When V₂STe₃ (P3̄m1) is calculated with rVV10, the conventional cell volume is 292.1 Å³ and the number of formula units Z is 2.